Simulation summary

r2SCAN+U predicts that Sr3Cu2O4F2 [I4/mmm] has a per-atom electron population of the occupied Cu(3d) states of 9.2, a normalized first moment of the occupied Cu 3d projected density of states about the VBM of -3.90 eV, a per-atom electron population of the occupied O(2p) states of 5.3, a normalized first moment of the occupied O 2p projected density of states about the VBM of -2.45 eV, a per-atom electron population of the occupied F(2p) states of 5.8 and a normalized first moment of the occupied F 2p projected density of states about the VBM of -4.65 eV.
r²SCAN gives La4Ir2Cu [C2/m] a per-atom electron population of the occupied La(5d) states of 2.1, a band center ε_5d − EF of occupied La states of -2.10 eV, a per-atom electron population of the occupied La(4f) states of 0.2, a band center ε_4f − EF of occupied La states of -2.24 eV, a per-atom electron population of the occupied Ir(5d) states of 8.0 and a band center ε_5d − EF of occupied Ir states of -2.77 eV.
r²SCAN predicts that Ba2GaSn4 [P21/m] has a per-atom electron population of the occupied Ba(5p) states of 6.0, a band center ε_5p − EF of occupied Ba states of -14.08 eV, a per-atom electron population of the occupied Ga(4s) states of 1.2, a band center ε_4s − EF of occupied Ga states of -6.62 eV, a per-atom electron population of the occupied Ga(4p) states of 2.3 and a band center ε_4p − EF of occupied Ga states of -3.45 eV.
r2SCAN+rVV10 gives RbKAgAs [P21/m] a per-atom electron population of the occupied Rb(4p) states of 6.0, a normalized first moment of the occupied Rb 4p projected density of states about the VBM of -11.92 eV, a per-atom electron population of the occupied K(3p) states of 6.0, a normalized first moment of the occupied K 3p projected density of states about the VBM of -14.56 eV, a per-atom electron population of the occupied Ag(4d) states of 9.8 and a normalized first moment of the occupied Ag 4d projected density of states about the VBM of -3.95 eV.
r2SCAN+rVV10 predicts that K2Ag2GeSe4 [Fddd] has a per-atom electron population of the occupied K(3p) states of 6.0, a normalized first moment of the occupied K 3p projected density of states about the VBM of -13.54 eV, a per-atom electron population of the occupied Ag(4d) states of 9.8, a normalized first moment of the occupied Ag 4d projected density of states about the VBM of -3.37 eV, a per-atom electron population of the occupied Ge(4s) states of 1.3 and a normalized first moment of the occupied Ge 4s projected density of states about the VBM of -9.32 eV.
r²SCAN gives SrRh2Ga5 intermetallic [Immm] a per-atom electron population of the occupied Rh(4d) states of 8.4, a band center ε_4d − EF of occupied Rh states of -2.77 eV, a per-atom electron population of the occupied Ga(4s) states of 1.1, a band center ε_4s − EF of occupied Ga states of -6.44 eV, a per-atom electron population of the occupied Ga(4p) states of 2.1 and a band center ε_4p − EF of occupied Ga states of -3.35 eV.
r²SCAN gives SrYGa4 intermetallic [I-4m2] a per-atom electron population of the occupied Y(4d) states of 1.9, a band center ε_4d − EF of occupied Y states of -1.85 eV, a per-atom electron population of the occupied Ga(4s) states of 1.1, a band center ε_4s − EF of occupied Ga states of -6.79 eV, a per-atom electron population of the occupied Ga(4p) states of 2.5 and a band center ε_4p − EF of occupied Ga states of -2.48 eV.
r2SCAN+rVV10 gives FrPd2Sb [Pmmn] a per-atom electron population of the occupied Pd(4d) states of 9.4, a band center ε_4d − EF of occupied Pd states of -2.85 eV, a per-atom electron population of the occupied Sb(5s) states of 1.6, a band center ε_5s − EF of occupied Sb states of -9.95 eV, a per-atom electron population of the occupied Sb(5p) states of 3.6 and a band center ε_5p − EF of occupied Sb states of -3.23 eV.
r²SCAN predicts that Sc12Fe6In intermetallic [Im-3] has a per-atom electron population of the occupied In(5p) states of 3.1 and a band center ε_5p − EF of occupied In states of -1.81 eV.
r2SCAN+rVV10 predicts that Rb2Li2ThSe4 (rubidium lithium thorium selenide) [C2/m] has a per-atom electron population of the occupied Rb(4p) states of 6.0, a normalized first moment of the occupied Rb 4p projected density of states about the VBM of -10.25 eV, a per-atom electron population of the occupied Th(6d) states of 2.3, a per-atom electron population of the occupied Th(5f) states of 0.6, a normalized first moment of the occupied Th 5f projected density of states about the VBM of -0.69 eV and a per-atom electron population of the occupied Se(4p) states of 5.0.
r²SCAN predicts that Pd4P (palladium phosphide) [Pm] has a per-atom electron population of the occupied Pd(4d) states of 9.2, a band center ε_4d − EF of occupied Pd states of -2.96 eV, a per-atom electron population of the occupied P(3p) states of 3.3 and a band center ε_3p − EF of occupied P states of -5.84 eV.
r2SCAN+rVV10 gives Cs3RbNa2Bi2 [P3m1] a per-atom electron population of the occupied Cs(5p) states of 6.0, a normalized first moment of the occupied Cs 5p projected density of states about the VBM of -9.66 eV, a per-atom electron population of the occupied Rb(4p) states of 6.0, a normalized first moment of the occupied Rb 4p projected density of states about the VBM of -12.33 eV, a per-atom electron population of the occupied Bi(6s) states of 1.8 and a normalized first moment of the occupied Bi 6s projected density of states about the VBM of -8.96 eV.
r²SCAN gives Ca2LaNi9 intermetallic [R-3m] a per-atom electron population of the occupied La(5d) states of 2.6, a band center ε_5d − EF of occupied La states of -2.95 eV, a per-atom electron population of the occupied La(4f) states of 0.3, a band center ε_4f − EF of occupied La states of -1.92 eV, a per-atom electron population of the occupied Ni(3d) states of 8.9 and a band center ε_3d − EF of occupied Ni states of -1.81 eV.
r2SCAN+rVV10 predicts that IrSbXeF12 [Cc] has a per-atom electron population of the occupied Xe(5p) states of 4.6, a normalized first moment of the occupied Xe 5p projected density of states about the VBM of -3.03 eV, a per-atom electron population of the occupied F(2p) states of 5.5 and a normalized first moment of the occupied F 2p projected density of states about the VBM of -3.82 eV.
r²SCAN gives Hf4Fe2In3Sn2 intermetallic [P2/m] a per-atom electron population of the occupied In(5p) states of 2.2, a band center ε_5p − EF of occupied In states of -3.33 eV, a per-atom electron population of the occupied Sn(5s) states of 1.3, a band center ε_5s − EF of occupied Sn states of -7.89 eV, a per-atom electron population of the occupied Sn(5p) states of 2.8 and a band center ε_5p − EF of occupied Sn states of -3.44 eV.
r²SCAN gives BaZn2Ga [Amm2] a per-atom electron population of the occupied Ba(5p) states of 6.0, a band center ε_5p − EF of occupied Ba states of -14.00 eV, a per-atom electron population of the occupied Zn(3d) states of 10, a band center ε_3d − EF of occupied Zn states of -7.44 eV, a per-atom electron population of the occupied Ga(4s) states of 1.5 and a band center ε_4s − EF of occupied Ga states of -6.06 eV.